Formula & Space group & Theory & Remark & Magnetic moment [μB/formula unit] \\
\hline
Fe$_{5}$SiAs & P4/mmm & PBEsol & another spin order may be lower & 8.90 \\